DFT results

compound; space group; case; functional; surface IP [eV]
BaAg2MgV2O8(10-10) slab; P-3, #147; terminated by O (out of AgVO2), with AgVO (out of AgVO2) and O beneath, from the bulk band edges; hybrid DFT (HSE06); 7.83